First-principles data

With r2SCAN+U+rVV10, we obtain for Fe3Cl8 in C2/m a formation energy relative to the convex hull of 53 meV/atom and a density of 2.70 g/cm^3.
Calculations on KFeCl3 in Pnma with r2SCAN+U yield a MFA critical temperature T_c of 22 K, a paramagnetic Curie temperature θ_p of 22 K and a magnon bandwidth W of 4.8 meV. Experimentally, it has a Curie-Weiss temperature of 10 K.
With r2SCAN+U, we obtain for Ho2NiMnO6 in P21/c (remark: 4f moments left out) a total magnetic moment per atom of 0.50 Bohr magnetons per atom.
With r2SCAN+U+rVV10, we obtain for CrF4 in P21/c a formation energy relative to the convex hull of 40 meV/atom and a density of 3.69 g/cm^3. When CrF4 (amorphous) is measured, the density is 2.89 g/cm³.
Calculations on Cr2Ti3Nb(PO4)6 in P1 with r2SCAN+U shifted to the HSE06 gap yield a real part of the refractive index at 589 nm with the electric field 33° off the a axis of 1.67, a real part of the refractive index at 589 nm with the electric field 57° off the a axis of 1.72 and a refractive index n for 589 nm light polarised at 6° to the c axis of 1.81.
Calculations on Ag2Mo2O5(SeO3)2 in C2/c with r²SCAN yield an elastic constant C11 of 92.4 GPa, an elastic constant C12 of 36.3 GPa, an elastic constant C13 of 50.3 GPa, an elastic constant C22 of 63.0 GPa, an elastic constant C23 of 41.5 GPa and an elastic constant C33 of 109 GPa.
With r²SCAN, we obtain for ScIrS3 in R-3 a modulus of rigidity of 56 GPa and a modulus of elasticity in tension of 145 GPa.
With HSE, we obtain for a Mg_{In} center in Ag2ZnIn2S5 in Cm (on the 2a site, fractional coordinates 0.81, 0, 0.8) an acceptor ionization energy (0/-1) of 0.11 eV and a transition level ε(0/-1) measured down from the CBM of 1.13 eV.